Formula, Symmetry, Case, Method, T_C^MFA (total-energy mapping) [K], θ_CW (fit to energies of magnetic configurations) [K], Magnon band width W_mag (fit to spin configurations) [meV], Spin-wave stiffness constant from a fit to the energies of magnetic configurations [meV Å²]
Nd2CoMnO6, C2/c, transition: Curie, r2SCAN+U fit to orders, 366, 365, 130, 149